We ran r2SCAN+rVV10 on Sc2CuAlO5 [P3m1] and found that its cell volume per atom is 11.4 Å^3/atom.
We ran r2SCAN on TaRu3 [P-6m2] (at 300 K) and found that its median heat-carrier MFP is 17 nm, its median phonon group velocity (heat-carrying modes) is 2.3 km/s and its median relaxation time τ of the heat carriers is 6.8 ps.
When Hf<sub>4</sub>C<sub>2</sub>SbS [P-6m2] is calculated with r2SCAN, the average Hf Bader charge is 1.77 e, the average C Bader charge is -2.28 e, the average Sb Bader charge is -1.11 e and the average S Bader charge is -1.43 e.
We ran r2SCAN+rVV10 on the indium molybdenum nitride InMoN<sub>2</sub> [C2/m] and found that its cell volume per atom is 12.4 Å^3/atom.
We ran r2SCAN+rVV10 on Pb<sub>3</sub>Sb<sub>2</sub>Te<sub>2</sub>S<sub>4</sub> [R-3m] and found that its energy above the hull (EAH) is 9 meV atom⁻¹, its E<sub>coh</sub> per atom is 3.38 eV/atom, its density is 6.75 g/cm^3 and its formation energy per atom including spin-orbit coupling is -0.380 eV/atom.
We ran CAM-B3LYP on the magnesium zinc sulfide MgZn<sub>2</sub>S<sub>3</sub> [P3m1] and found that its minimum optical phonon frequency ω<sub>min</sub> at the Γ point (imaginary modes negative) is 43.32 cm^-1.
When the neutral Al vacancy (V<sub>Al</sub>) in iron aluminum silicide Fe<sub>6</sub>AlSi [P4/mmm] (Al-rich) is calculated with r2SCAN, the E<sub>f</sub> is 2.78 eV.
When Ag<sub>0.23</sub>Sb<sub>0.23</sub>Te<sub>0.27</sub>Se<sub>0.27</sub> glass is calculated with r2SCAN+rVV10 (remark: a learned potential made the glass), the density is 6.28 g/cm^3.
When Sb2OSeS [C2/m] is calculated with r2SCAN+rVV10, the elastic tensor component C<sub>11</sub> is 46.3 GPa, the elastic tensor component C<sub>12</sub> is 10.1 GPa, the elastic tensor component C<sub>13</sub> is 11.2 GPa, the elastic tensor component C<sub>22</sub> is 113 GPa, the elastic tensor component C<sub>23</sub> is 21.6 GPa and the elastic tensor component C<sub>33</sub> is 55.6 GPa.
We ran r2SCAN+rVV10 on a rhombohedral LaAlO<sub>3</sub>(11-20)/cubic GeTe(110) stack and found that its ideal work of separation (W<sub>sep</sub>) is 0.59 J m⁻², its shortest distance across the interface is 1.92 Å and its interface dipole potential step ΔV is -0.06 eV.
We ran SCAN+rVV10 on the hafnium niobium carbide HfNb<sub>3</sub>C<sub>4</sub> [Pm-3m] and found that its formation energy from the elements is -0.78 eV/atom.
We ran r2SCAN on the rubidium gallium oxide Rb<sub>2</sub>Ga<sub>4</sub>O<sub>7</sub> [P-31m] and found that its nearest-neighbour Ga–O distance is 1.87 Å and its nearest-neighbour Rb–O distance is 2.90 Å.
When BaFe(AsO<sub>4</sub>)<sub>2</sub> [C2] is calculated with r2SCAN+U, the nearest-neighbour As–O distance is 1.67 Å, the nearest-neighbour Fe–O distance is 2.00 Å and the nearest-neighbour Ba–O distance is 2.81 Å.
When the (0 1 0) ordered PbZr<sub>0.75</sub>Ti<sub>0.25</sub>O<sub>3</sub> surface [Pm] (top layer a half layer of O, then PbTiO, from the bulk band edges) is calculated with r2SCAN, the CBM depth below vacuum is 3.19 eV.
We ran PBEsol on CdZr2N [R-3m] and found that its directionally averaged resistivity–mean free path product is 15.18 10⁻¹⁶ Ω m², its ab-plane ρ × λ is 13.63 10⁻¹⁶ Ω m², its ρλ along the c-axis is 19.66 10⁻¹⁶ Ω m², its Poisson's ratio (Voigt–Reuss–Hill average) is 0.279, its polycrystalline longitudinal sound velocity is 5.394 km/s and its polycrystalline shear wave velocity is 2.986 km/s.
We ran r2SCAN+D3(BJ) on the neutral v_Se defect (site 2 of 4) in WVS2Se2 [P1] (supercell of 24 atoms) and found that its avg. 1NN radial relaxation around the defect (+ outward, − inward) is 0.140 Å and its largest atomic shift in the host crystal is 0.438 Å.
We ran r2SCAN on the calcium hafnium vanadium oxide CaHfV<sub>2</sub>O<sub>8</sub> [I-4m2] and found that its elastic tensor component C<sub>11</sub> is 274 GPa, its elastic tensor component C<sub>12</sub> is 56.1 GPa, its elastic tensor component C<sub>13</sub> is 94.2 GPa, its elastic tensor component C<sub>33</sub> is 357 GPa, its elastic tensor component C<sub>44</sub> is 49.4 GPa and its elastic tensor component C<sub>66</sub> is 23.7 GPa.
We ran r2SCAN on ordered In<sub>0.4</sub>Al<sub>0.6</sub>As<sub>0.2</sub>Sb<sub>0.8</sub> [R3m] and found that its cell volume per atom is 30.3 Å^3/atom.
We ran r2SCAN+U shifted to the HSE06 gap on CsMgUBr6 [P-31c] and found that its refractive index at 589 nm (E ⊥ c) is 1.77 and its n (E ∥ c, λ = 589 nm) is 1.74.
When GaAs(100) covered by Ba<sub>2</sub>CaWO<sub>6</sub>(001), coincidence cell 2 is calculated with r2SCAN+rVV10 with HSE06 band edges, the valence band offset of Ba<sub>2</sub>CaWO<sub>6</sub> with respect to GaAs is -2.93 eV and the conduction band offset of Ba<sub>2</sub>CaWO<sub>6</sub> with respect to GaAs is 0.00987 eV.
When ordered PbHf<sub>0.5</sub>Zr<sub>0.5</sub>F<sub>6</sub> [C222] is calculated with PBE0-1/3, the theoretical lowest direct bandgap is 8.003 eV.
We ran r2SCAN+rVV10 on stannic sulfide (SnS<sub>2</sub>) [R-3m] and found that its specific heat capacity at 300 K is 0.373 kJ/(kg K).
When aluminium orthovanadate (AlVO<sub>4</sub>) [C222<sub>1</sub>] is calculated with r2SCAN, the Kurtz–Perry effective second-harmonic generation coefficient d<sub>KP</sub> is 2.33 pm/V, the maximum SHG coefficient d for parallel pump and harmonic polarizations is 3.18 pm/V and the Miller δ is 0.760 pm/V.
When Ni<sub>3</sub>RuIr<sub>3</sub> intermetallic [P6<sub>3</sub>/m] is calculated with r2SCAN, the EFG V<sub>zz</sub> (Ru) is -1.64 ×10²¹ V/m² and the quadrupole asymmetry parameter for ruthenium is 0.00.